tetragonal NaLiTlSb [No. 129] was studied in r2SCAN, where its volume equals 24 Å³ per atom. rhombohedral Ba<sub>4</sub>SSe<sub>3</sub> [No. 166] was studied in r2SCAN, where its lowest optical phonon at the zone centre (negative if imaginary) equals 49.16 cm⁻¹, its mean lattice thermal conductivity at 300 K equals 4.802 W/(m K), its lattice thermal conductivity across the c axis at 300 K equals 4.858 W/(m K), its lattice thermal conductivity along the c axis at 300 K equals 4.690 W/(m K) and its mean lattice thermal conductivity at 300 K with a single isotope of each element equals 4.868 W/(m K). the orthorhombic YPdSi<sub>2</sub> (100) surface [No. 62] (Y termination above Si and, on the other side, 2 Pd termination above Y) was studied in r2SCAN, where its mean surface energy equals 1.56 J/m² and its mean tensile surface stress averaged over directions equals 0.1 N/m. monoclinic HgFeCl<sub>2</sub> [No. 12] was studied in r2SCAN+U+rVV10, where its field gradient Vzz (Fe) equals 20.8 ×10²¹ V/m², its field gradient's asymmetry (Fe) equals 0.09, its field gradient Vzz (Cl) equals -1.74 ×10²¹ V/m², its field gradient's asymmetry (Cl) equals 0.21, its quadrupole coupling size (Cl) equals 3.44 MHz and its highest NQR line (Cl) equals 1.74 MHz.